Computed values

[DFT-HSE06] C2H4Cl2 (#62): calculated minimum vertical gap between the valence and conduction bands = 6.87 eV, calculated band gap with SOC = 6.86 eV